| compound | symmetry | method | result |
|---|---|---|---|
| NbCo4B2 | Cmmm | DFT-r2SCAN | formation energy per atom -0.26 eV atom⁻¹ |
| Bi2MgPdO6 | P21/c, monoclinic | DFT-r2SCAN | shear modulus G 64.9 GPa; modulus of elasticity 160 GPa; ν 0.23; volumetric mass density 8.63 g/cc; bulk modulus (K) 98.1 GPa; Ranganathan–Ostoja-Starzewski anisotropy index 0.17 |
| Fm-3m NaCl(110) on P21/m In6S7(100) | - | r²SCAN+rVV10 | W_sep 0.450 J/m^2; shortest interatomic distance across the interface 2.76 Å; interfacial dipole shift -0.939 eV |
| BaPdSeO6 | P312, trigonal | DFT-HSE06 | calculated bandgap energy 3.24 eV |